Computed values

Tl₂MnGeTe₄ in I4̄2m was studied in DFT-HSE06, where its calculated band gap equals 0.77 eV.

Fe₂OF₃ in Imma was studied in DFT-HSE06, where its calculated band gap equals 1.14 eV.

Mg₈Cd₇Sn₁₆GeP₃₂ in P1 was studied in HSEsol, where its calculated band gap equals 1.53 eV.

CuZnSnO4 in Imma was studied in DFT-HSE06, where its calculated band gap equals 2.95 eV.

CuAl₄GaO₈ in R3m was studied in DFT-HSE06, where its calculated band gap equals 2.29 eV.

Within DFT-r2SCAN, Na₅UO₅ in C2/m is found to have a calculated band gap of 0.82 eV.

Nb₃VTe₈ in P6̄m2 was studied in DFT-HSE06, where its calculated band gap equals 0.00 eV.

Within DFT-r2SCAN, Y₂PtSi₂ in C2/m is found to have a calculated band gap of 0.00 eV.